Computed values

r2SCAN+rVV10 run on W(111)–1L-ZrSe3 interface (remark: the sheet didn't stay whole) finished: unrelaxed work of separation = 3.95 J/m², spacing = 1.94 Å, work function of the contact = 4.25 eV, change of vacuum level on adding the sheet = 0.719 eV